Simulation summary

- Cu3Al2InO6 [C2/m]: MACE-MPA-0 (machine-learned potential) unit cell volume 277.2 Å³, number of formula units Z 2